DFT results

formula	space group	case	theory	remark	result
Sr$_{2}$IrZn$_{6}$	P-3m1	-	r²SCAN	-	Sr 4d partial density of states at the Fermi level per eV per Sr atom 0.63; Ir 5d partial density of states at the Fermi level per eV per Ir atom 0.44; Zn 3d partial density of states at the Fermi level per eV per Zn atom 0.008
Cu2HgSnTe4	I-42m	Sn on Cu's site, in the growth that favours it most	r2SCAN+rVV10 with HSE06 band edges	further charges may be stable	defect formation enthalpy with the Fermi energy at midgap 1.34 eV